First-principles data

Q: What does r2SCAN give for Ba2NaNpO6 [#225]?
A: The volume of the conventional unit cell is 626.0 Å³ and the number of formula units Z is 4.

Task: estimate the HSE06 result for Al4Cu4P12Se4Si7 [#81].
Answer: conventional cell volume 600.8 Å³ and number of atoms in the cell 31